{"compound": "FePd₆Sn", "space_group": "P4/mmm", "method": "r2SCAN", "field gradient Vzz (Fe) [×10²¹ V/m²]": 0.09, "field gradient's asymmetry (Fe)": 0.00}
{"compound": "Fr2PaCl6", "space_group": "P-3m1", "method": "r²SCAN+rVV10", "field gradient Vzz (Fr) [×10²¹ V/m²]": -2.20, "field gradient's asymmetry (Fr)": 0.00, "field gradient Vzz (Cl) [×10²¹ V/m²]": 2.76, "field gradient's asymmetry (Cl)": 0.50, "quadrupole coupling size (Cl) [MHz]": 5.45, "highest NQR line (Cl) [MHz]": 2.84}
{"compound": "Sc₂FePt₃Si₄", "space_group": "P4̄m2", "method": "r2SCAN", "field gradient Vzz (Sc) [×10²¹ V/m²]": 2.03, "field gradient's asymmetry (Sc)": 0.13, "quadrupole coupling size (Sc) [MHz]": 10.8, "highest NQR line (Sc) [MHz]": 2.31, "field gradient Vzz (Fe) [×10²¹ V/m²]": -1.26}
{"compound": "CaTi(PO₄)₂", "space_group": "C2/c", "method": "r2SCAN", "field gradient Vzz (Ca) [×10²¹ V/m²]": -1.86, "field gradient's asymmetry (Ca)": 0.59, "quadrupole coupling size (Ca) [MHz]": 1.84, "highest NQR line (Ca) [MHz]": 0.379, "field gradient Vzz (Ti) [×10²¹ V/m²]": -6.27, "field gradient's asymmetry (Ti)": 0.10}
{"compound": "Ca₃Zn₂In₄", "space_group": "C2/m", "method": "r2SCAN", "field gradient Vzz (Zn) [×10²¹ V/m²]": 9.30, "field gradient's asymmetry (Zn)": 0.09, "quadrupole coupling size (Zn) [MHz]": 27.4, "highest NQR line (Zn) [MHz]": 8.21}
{"compound": "La₂Ni₃Si₂", "space_group": "C2/m", "method": "r2SCAN", "field gradient Vzz (La) [×10²¹ V/m²]": -21.7, "field gradient's asymmetry (La)": 0.72, "quadrupole coupling size (La) [MHz]": 108, "highest NQR line (La) [MHz]": 21.9, "field gradient Vzz (Si) [×10²¹ V/m²]": -1.46, "field gradient's asymmetry (Si)": 0.84}
{"compound": "Tl₂(PF₆)Cl", "space_group": "R3̄m", "method": "r2SCAN", "field gradient Vzz (Cl) [×10²¹ V/m²]": -4.00, "field gradient's asymmetry (Cl)": 0.00, "quadrupole coupling size (Cl) [MHz]": 7.90, "highest NQR line (Cl) [MHz]": 3.95}
{"compound": "hexagonal YPdAl", "space_group": "P-62m", "method": "r2SCAN", "field gradient Vzz (Y) [×10²¹ V/m²]": -2.50, "field gradient's asymmetry (Y)": 0.73, "field gradient Vzz (Al) [×10²¹ V/m²]": -1.01, "field gradient's asymmetry (Al)": 0.29, "quadrupole coupling size (Al) [MHz]": 3.57, "highest NQR line (Al) [MHz]": 1.05}
{"compound": "AcPtGeO₆", "space_group": "P312", "method": "r2SCAN", "field gradient Vzz (Ac) [×10²¹ V/m²]": -34.0, "field gradient's asymmetry (Ac)": 0.19, "field gradient Vzz (Ge) [×10²¹ V/m²]": 3.71, "field gradient's asymmetry (Ge)": 0.24, "quadrupole coupling size (Ge) [MHz]": 17.6, "highest NQR line (Ge) [MHz]": 2.91}
{"compound": "RbPuGe2Cl8", "space_group": "P-1", "method": "r²SCAN+U", "field gradient Vzz (Rb) [×10²¹ V/m²]": -4.25, "field gradient's asymmetry (Rb)": 0.30, "quadrupole coupling size (Rb) [MHz]": 13.7, "highest NQR line (Rb) [MHz]": 6.96, "field gradient Vzz (Ge) [×10²¹ V/m²]": -12.9, "field gradient's asymmetry (Ge)": 0.51}
{"compound": "Sc₂HfCuAu₂Zn₃", "space_group": "Amm2", "method": "r2SCAN", "field gradient Vzz (Cu) [×10²¹ V/m²]": 1.11, "field gradient's asymmetry (Cu)": 0.93, "quadrupole coupling size (Cu) [MHz]": 5.89, "highest NQR line (Cu) [MHz]": 3.35}
{"compound": "SrCdAsI", "space_group": "R3̄m", "method": "r²SCAN+rVV10", "field gradient Vzz (As) [×10²¹ V/m²]": -2.56, "field gradient's asymmetry (As)": 0.00, "quadrupole coupling size (As) [MHz]": 19.3, "highest NQR line (As) [MHz]": 9.63, "field gradient Vzz (I) [×10²¹ V/m²]": 3.10, "field gradient's asymmetry (I)": 0.00}
{"compound": "SrLa₂YS₄", "space_group": "P2/m", "method": "r2SCAN", "field gradient Vzz (Sr) [×10²¹ V/m²]": -0.98, "field gradient's asymmetry (Sr)": 0.29, "quadrupole coupling size (Sr) [MHz]": 7.26, "highest NQR line (Sr) [MHz]": 1.20, "field gradient Vzz (Y) [×10²¹ V/m²]": 0.53, "field gradient's asymmetry (Y)": 0.56}
{"compound": "Cu(VO)2(PO4)2", "space_group": "P21/c", "method": "r²SCAN+U", "field gradient Vzz (Cu) [×10²¹ V/m²]": -19.6, "field gradient's asymmetry (Cu)": 0.10, "quadrupole coupling size (Cu) [MHz]": 104, "highest NQR line (Cu) [MHz]": 52.2, "field gradient Vzz (V) [×10²¹ V/m²]": 9.49, "field gradient's asymmetry (V)": 0.07}
{"compound": "Rb₂Np₂SnSe₆", "space_group": "C2/m", "method": "r²SCAN+rVV10", "field gradient Vzz (Rb) [×10²¹ V/m²]": -3.89, "field gradient's asymmetry (Rb)": 0.41, "quadrupole coupling size (Rb) [MHz]": 12.6, "highest NQR line (Rb) [MHz]": 6.45, "field gradient Vzz (Sn) [×10²¹ V/m²]": -1.75, "field gradient's asymmetry (Sn)": 0.37}
{"compound": "Li₂NiMnTi₂O₈", "space_group": "C2/m", "method": "r²SCAN+U", "field gradient Vzz (Ti) [×10²¹ V/m²]": 5.20, "field gradient's asymmetry (Ti)": 0.40, "quadrupole coupling size (Ti) [MHz]": 31.0, "highest NQR line (Ti) [MHz]": 6.54}
{"compound": "La₂Au₄Ga₃Bi", "space_group": "P4̄m2", "method": "r2SCAN", "field gradient Vzz (La) [×10²¹ V/m²]": 5.44, "field gradient's asymmetry (La)": 0.72, "quadrupole coupling size (La) [MHz]": 27.1, "highest NQR line (La) [MHz]": 5.49, "field gradient Vzz (Bi) [×10²¹ V/m²]": -24.1, "field gradient's asymmetry (Bi)": 0.00}
{"compound": "Rb₃InSi₅O₁₂(OH)₂", "space_group": "Cc", "method": "r2SCAN", "field gradient Vzz (In) [×10²¹ V/m²]": -3.67, "field gradient's asymmetry (In)": 0.34, "quadrupole coupling size (In) [MHz]": 68.5, "highest NQR line (In) [MHz]": 11.3}
{"compound": "Y₂RhIrZn", "space_group": "Imm2", "method": "r2SCAN", "field gradient Vzz (Y) [×10²¹ V/m²]": -6.36, "field gradient's asymmetry (Y)": 0.51, "field gradient Vzz (Rh) [×10²¹ V/m²]": -15.4, "field gradient's asymmetry (Rh)": 0.81, "field gradient Vzz (Zn) [×10²¹ V/m²]": 10.4, "field gradient's asymmetry (Zn)": 0.43}
{"compound": "SrRhAsF", "space_group": "P4/nmm", "method": "r2SCAN", "field gradient Vzz (Sr) [×10²¹ V/m²]": -0.31, "field gradient's asymmetry (Sr)": 0.00, "quadrupole coupling size (Sr) [MHz]": 2.27, "highest NQR line (Sr) [MHz]": 0.379, "field gradient Vzz (Rh) [×10²¹ V/m²]": 1.18, "field gradient's asymmetry (Rh)": 0.00}
{"compound": "Ca₂Ir₄CuGe₃", "space_group": "P4̄m2", "method": "r2SCAN", "field gradient Vzz (Ca) [×10²¹ V/m²]": 0.88, "field gradient's asymmetry (Ca)": 0.38, "quadrupole coupling size (Ca) [MHz]": 0.871, "highest NQR line (Ca) [MHz]": 0.184, "field gradient Vzz (Cu) [×10²¹ V/m²]": -1.85, "field gradient's asymmetry (Cu)": 0.00}
{"compound": "Ag₆GaAl", "space_group": "R3̄", "method": "r2SCAN", "field gradient Vzz (Ag) [×10²¹ V/m²]": 3.61, "field gradient's asymmetry (Ag)": 0.73, "field gradient Vzz (Ga) [×10²¹ V/m²]": 8.07, "field gradient's asymmetry (Ga)": 0.00, "quadrupole coupling size (Ga) [MHz]": 33.4, "highest NQR line (Ga) [MHz]": 16.7}
{"compound": "YMgTl", "space_group": "P-62m", "method": "r2SCAN", "field gradient Vzz (Y) [×10²¹ V/m²]": 5.61, "field gradient's asymmetry (Y)": 0.84, "field gradient Vzz (Mg) [×10²¹ V/m²]": -0.25, "field gradient's asymmetry (Mg)": 0.94, "quadrupole coupling size (Mg) [MHz]": 1.20, "highest NQR line (Mg) [MHz]": 0.320}
{"compound": "Sc₂HfGaC", "space_group": "P4/mmm", "method": "r2SCAN", "field gradient Vzz (Sc) [×10²¹ V/m²]": -11.0, "field gradient's asymmetry (Sc)": 0.14, "quadrupole coupling size (Sc) [MHz]": 58.7, "highest NQR line (Sc) [MHz]": 12.6, "field gradient Vzz (Hf) [×10²¹ V/m²]": -69.1, "field gradient's asymmetry (Hf)": 0.00}